Zr2WO4(PO4)2 (Pbcn), N on O's site, site 8d at 0.07 0.35 0.87 / r²SCAN with HSE06 band edges / unpaired electrons (charge +2): 1 / unpaired electrons (charge 0): 1 / unpaired electrons (charge -1): 0.00
monoclinic barium hafnium oxide (BaHf₂O₅) (C2/m), Hfᵢ defect / r²SCAN with HSE06 band edges (remark: further charges may be stable) / unpaired electrons (charge +4): 0.00 / unpaired electrons (charge +3): 1 / unpaired electrons (charge +2): 0.00
As2Se3 (C2/m), Cr on As's site, site 4i at 0.3 0 0.86 / r²SCAN+rVV10 with HSE06 band edges / unpaired electrons (charge 0): 3
beta-Si₃N₄, Cᵢ defect / r²SCAN with HSE06 band edges / unpaired electrons (charge +4): 0.00 / unpaired electrons (charge +3): 1 / unpaired electrons (charge +2): 0.00 / unpaired electrons (charge +1): 1 / unpaired electrons (charge 0): 0.00 / unpaired electrons (charge -1): 1
rhombohedral ordered Hg₀.₅Cd₀.₅O (R3̄m), F_O defect / r²SCAN with HSE06 band edges (remark: further charges may be stable) / unpaired electrons (charge +1): 0.00 / unpaired electrons (charge 0): 1
monoclinic rubidium sodium aluminum fluoride (Rb₂NaAl₆F₂₁) (C2), O_F defect, 4c site (0.03, 0.65, 0.29) / r²SCAN with HSE06 band edges (remark: By its imaginary polar vibration the perfect crystal would distort at 0 K, and these numbers are for the undistorted form) / unpaired electrons (charge +1): 0.00 / unpaired electrons (charge 0): 1 / unpaired electrons (charge -1): 0.00
orthorhombic Cu₂CdSnTe₂S₂ (Fmm2), V_Sn defect / r²SCAN+rVV10 with HSE06 band edges / unpaired electrons (charge +2): 0.00 / unpaired electrons (charge +1): 1 / unpaired electrons (charge 0): 0.00 / unpaired electrons (charge -2): 0.00 / unpaired electrons (charge -3): 1
orthorhombic strontium zinc sulfide (Sr₂ZnS₃) (Pnma), Li_Zn defect / r²SCAN with HSE06 band edges / unpaired electrons (charge +1): 0.00 / unpaired electrons (charge 0): 1 / unpaired electrons (charge -1): 0.00
Sr5Ga6O14 (P21/c), Mg on Ga's site, site 4e at 0.27 0.09 0.75 / r²SCAN with HSE06 band edges / unpaired electrons (charge +2): 1 / unpaired electrons (charge +1): 0.00 / unpaired electrons (charge 0): 1 / unpaired electrons (charge -1): 0.00
Gd2S3-type Y₂O₃, Mg_Y defect, 4c site (0.18, 0.25, 0.2) / r²SCAN with HSE06 band edges / unpaired electrons (charge +1): 0.00 / unpaired electrons (charge 0): 1 / unpaired electrons (charge -1): 0.00
orthorhombic calcium gallium oxide (Ca₅Ga₆O₁₄) (Cmc2₁), Ga_Ca defect, site 8b, x/a = 0.16, y/b = 0.4, z/c = 0.5 / r²SCAN with HSE06 band edges / unpaired electrons (charge +1): 0.00 / unpaired electrons (charge 0): 1 / unpaired electrons (charge -1): 0.00
tetragonal ordered In₀.₅Al₀.₅Sb (I4̄2d), Fe_In defect / r²SCAN+rVV10 with HSE06 band edges / unpaired electrons (charge 0): 5 / unpaired electrons (charge -1): 4 / unpaired electrons (charge -2): 3
Y6SeO12 (R-3), S on O's site, site 18f at 0.04 0.18 0.89 / r²SCAN with HSE06 band edges (remark: further charges may be stable) / unpaired electrons (charge +3): 1 / unpaired electrons (charge +2): 0.00 / unpaired electrons (charge 0): 0.00
CdPdF6 (R-3), Cd on Pd's site / r²SCAN with HSE06 band edges / unpaired electrons (charge 0): 2 / unpaired electrons (charge -1): 1 / unpaired electrons (charge -2): 0.00
sulvanite-type Cu₃VTe₄, Teᵢ defect / r²SCAN+rVV10 with HSE06 band edges (remark: further charges may be stable) / unpaired electrons (charge +2): 0.00 / unpaired electrons (charge +1): 1 / unpaired electrons (charge -1): 1
tetragonal silver cadmium tin sulfide (Ag₂CdSnS₄) (I4̄2m), N_S defect / r²SCAN+rVV10 with HSE06 band edges / unpaired electrons (charge 0): 1 / unpaired electrons (charge -1): 0.00